Computed values

r2SCAN run on HfZr3N2 [P-3m1], (0001) surface finished: work function φ = 4.36 eV
r2SCAN run on Ba₆CuAg₂ [P2₁/c] finished: V_zz at the Cu nucleus = 2.06 ×10²¹ V/m², asymmetry parameter of the electric field gradient at Cu = 0.34, magnitude of the Cu quadrupole coupling constant = 10.9 MHz, highest Cu NQR frequency = 5.58 MHz, V_zz at the Ag nucleus = 4.17 ×10²¹ V/m², asymmetry parameter of the electric field gradient at Ag = 0.52